First-principles data

## Mo(110)/ZrN(001) stack
r2SCAN+rVV10 results
work of separation (WoS): 3.27 J m-2
interfacial work of adhesion (bounded above by 2γ of the metal): 3.27 J m-2
angle of contact: 91.8 degrees
interfacial spacing d: 2.30 Å

## Na(110) on KBr(001) (rock salt structure)
r2SCAN+rVV10 results
remark: this method failed a lab check: a work of adhesion's change between two substrates
work of separation (WoS): 0.15 J m-2
interfacial work of adhesion (bounded above by 2γ of the metal): 0.15 J m-2
angle of contact: 114 degrees